DFT results

Q: What does AFQMC on cohesion (against r²SCAN) give for Tl2Sr(CO3)2 [R-3m]?
A: The change in cohesive energy on going from DFT to auxiliary-field QMC is -0.04 eV atom⁻¹.

Q: What does AFQMC on cohesion (against r²SCAN) give for Mg2CaAs2 [P-3m1, no. 164]?
A: The change in cohesive energy on going from DFT to auxiliary-field QMC is -0.11 eV atom⁻¹.

Q: What does AFQMC on cohesion (against r²SCAN) give for chalcopyrite ZnSiN2?
A: The change in cohesive energy on going from DFT to auxiliary-field QMC is 0.04 eV atom⁻¹.